DFT results

## Co1 La2 Si1 [#160], (11-20) surface plane, 8.1 Å film
DFT (PBEsol) results
density of states within about 0.2 eV of the Fermi energy: 1.020 states/eV per atom

## Fe1 Ta6 V1 [#139]
r2SCAN meta-GGA results
elastic stiffness C11: 266 GPa
elastic stiffness C12: 134 GPa
elastic stiffness C13: 152 GPa
elastic stiffness C33: 272 GPa
elastic stiffness C44: 73.2 GPa
elastic stiffness C66: 61.9 GPa

## RbBaTaS4 [Pnma]
r²SCAN+rVV10 results
electron effective mass m_n* (density of states): 3.8 m₀
300 K effective density of conduction-band states N_C: 1.8e+20 cm⁻³
energy difference between the first and second conduction bands: 0.00 eV
effective hole mass: 1.1 m₀
hole density-of-states effective mass: 1.4 m₀
effective density of states in the valence band at 300 K: 4.3e+19 cm⁻³

## Ag2 Au1 [#139]
r2SCAN meta-GGA results
perceptual lightness L*: 97
CIELAB red-green coordinate a*: -9
CIE b*: 26
C* (CIELAB color): 27

## cubic Laves phase ScCo2, spins ferromagnetic
DFT (PBEsol) results
magnetic moment: 0.5 Bohr magnetons per atom

## Tc1 Zr8 [#12], (100) surface plane
r2SCAN meta-GGA results
E_surf: 1.7 J/m²

## TaAuAl2 [P4/mmm]
r2SCAN meta-GGA results
average atomic basin volume of tantalum from Bader analysis: 19.1 Å^3
average atomic basin volume of gold from Bader analysis: 24.9 Å^3
average atomic basin volume of aluminum from Bader analysis: 10.0 Å^3

## tetragonal scheelite bismuth vanadate, holes
HSE06 with spin–orbit coupling results
maximum S²σ/τ at 300 K: 31 ×10¹⁰ W/(m K² s)
maximum S²σ/τ at 600 K: 57 ×10¹⁰ W/(m K² s)
maximum S²σ/τ at 900 K: 67 ×10¹⁰ W/(m K² s)

## β-Ca2SiO4 [P21/c], La on Ca's site, site 4e at 0.02 0.0 0.3, in the growth that favours it most
r²SCAN with HSE06 band edges results
remark: further charges may be stable
defect formation energy at the valence band maximum (q = +1): -3.77 eV

## SrPd2Sb [R-3m]
PET-OMAD-S (machine-learned potential) results
remark: without LO-TO splitting
top zone-centre optical mode: 190 cm-1

## ordered Mg0.2Cd0.8Se [#82]
PET-OMAD-S+D3(BJ) (machine-learned potential) results
Voigt–Reuss–Hill shear modulus: 12.83 GPa
isotropic Young's modulus in the Voigt–Reuss–Hill (VRH) scheme: 35.71 GPa
elastic stiffness coefficient c11: 68.59 GPa
elastic stiffness coefficient c12: 45.89 GPa
elastic stiffness coefficient c13: 50.28 GPa
elastic stiffness coefficient c33: 63.67 GPa

## Ba4 Mg5 Y1 [#123]
r2SCAN meta-GGA results
calculated band-gap energy: 0.0 eV

## Ag2 O4 Sb1 [#91]
r2SCAN meta-GGA results
average Bader charge of Ag: 0.85 e
average Bader charge of Sb: 2.98 e
average Bader charge of O: -1.17 e

## Fe5 Na3 O9 [#15]
r²SCAN+U results
per-atom electron population of the occupied Fe(3d) states: 5.7
Fe 3d-band center vs. VBM (occupied states): -5.15 eV
per-atom electron population of the occupied O(2p) states: 5.2
O 2p-band center vs. VBM (occupied states): -2.55 eV

## Cu1 Nb1 O3 [#12], neutral O monovacancy (VO), site 4i at 0.32 0 0.98, O-rich
r2SCAN meta-GGA results
unrelaxed formation energy E_f: 5.97 eV
net moment change: 0.0 μ_B

## Gd1 O12 Ta4 [#6]
r2SCAN meta-GGA results
pressure coefficient of the band gap dE_g/dP: 64.6 meV/GPa
calculated hydrostatic deformation potential of the gap (dE_g/dlnV): -7.45 eV
fractional change in magnetic moment per fractional change in volume: 0.09
incompressibility K: 115 GPa

## Sr(SCN)2 [C2/c], O on N's site
r²SCAN with HSE06 band edges results
0–0 transition energy for electron capture starting from charge state +1: 2.57 eV
Franck-Condon shift d_FC for capture of an electron by a center of charge +1: 1.45 eV
⟨ħω⟩ (e⁻ capture, initial q = +1): 63 meV
lower-bound Huang-Rhys factor for capture of an electron by the defect with charge +1: 23.1
classical electron capture barrier for charge state +1: 0.22 eV
emission peak energy for radiative electron capture in charge state +1: 1.13 eV

## Pt4 Sn3 Y2 Zn1 [#115]
r2SCAN meta-GGA results
ħω_p (intraband, unscreened): 4.41 eV
lowest of the three principal unscreened plasma energies: 3.16 eV
ħω of the lowest plasmon: 14.29 eV
Q_LSP (−ε′/ε″) at 633 nm: 0.34
absorptance averaged over the solar spectrum in the opaque limit: 42 %
T_vis of a 10 nm film: 42 %

## S3 Se2 Sn3 Te1 [#146]
optB88-vdW results
remark: without LO-TO splitting
top zone-centre optical mode: 277 cm-1

## cubic Laves phase ZrCo2, +1.5% biaxial strain in the (001) plane
r2SCAN meta-GGA results
D_calc: 8.546 g/cc
mean nearest-neighbour (NN) spacing: 2.550 Å
shortest Co–neighbor distance in the first coordination shell: 2.419 Å
maximum first-shell bond length around cobalt: 2.455 Å
strain along the (001) plane normal: -1.432 %
observed: unstrained ZrCo2 (Fd-3m): density = 8.46 g/cm³

## Mo1 Ta3 [#11]
r2SCAN meta-GGA results
DOS(E_F): 0.86 per eV per atom

## H12 K2 N6 Sn1 [#148], H monovacancy (VH), site 18f at 0.04 0.76 0.3, in equilibrium with the phases into which the crystal would decompose
r²SCAN with HSE06 band edges results
defect formation energy at the valence band maximum (q = +1): 0.09 eV
defect formation energy at the valence band maximum (q = 0): 1.91 eV
defect formation energy at the valence band maximum (q = -1): 4.63 eV

## As2 Ba1 Cu1 Ti1 [#119], dilute Al solute
r2SCAN meta-GGA results
remark: it replaces Ti
ΔH_soln (at solute saturation): 0.16 eV
misfit volume ΔV: -0.5 Å³ per solute atom

## COS [R3m], at 1.5 GPa
r²SCAN+D3(BJ) results
hole conductivity effective mass (directional harmonic mean): 2.913 m₀

## Ca5 F2 N4 Ta1 [#38]
r2SCAN meta-GGA results
elastic stiffness C44: 25.0 GPa
elastic stiffness C55: 22.2 GPa
elastic stiffness C66: 37.9 GPa

## barium calcium tungstate (Ba2CaWO6) [#87], antisite Ca on the W sublattice (CaW)
HSE06 hybrid DFT results
(-1/-2) defect level above the top of the valence band: 1.57 eV
(-1/-2) defect level below the bottom of the conduction band: 2.75 eV
(-2/-4) defect level above the top of the valence band: 2.33 eV
(-2/-4) defect level below the bottom of the conduction band: 1.99 eV

## Mo1 Nb6 Zn1 [#139]
PET-OMat-S (machine-learned potential) results
remark: without LO-TO splitting
top zone-centre optical mode: 221 cm-1

## Ag1 B1 S2 [#161]
r2SCAN meta-GGA results
rate of change of the top mode's frequency with pressure: 6.9 cm-1/GPa
γ_i of the highest-frequency mode: 0.20
minimum mode Grüneisen parameter for frequencies at or above 50 cm-1: -0.61
bulk modulus of elasticity: 27 GPa

## Ga2 La1 O6 Y1 [#26]
r2SCAN meta-GGA results
c-axis electron effective mass: 0.43 m₀
m_e* along a: 0.56 m₀
conduction-band effective mass along b: 0.58 m₀

## aluminum thiophosphate (AlPS4) [#23], at 300 K
r²SCAN+rVV10 results
median mean free path of heat carriers: 21 nm
median velocity of the phonons responsible for heat conduction: 5.0 km s⁻¹
median relaxation time τ of the heat carriers: 3.8 ps

## AlSb (110) contacted by ScIr
r2SCAN meta-GGA results
γ_int: 0.58 J/m²

## orthorhombic Ta3S2 (010)/orthorhombic BaSiN2 (010)
r²SCAN+rVV10 results
remark: this method failed a lab check: work of separation
work of interfacial separation: 0.589 J/m²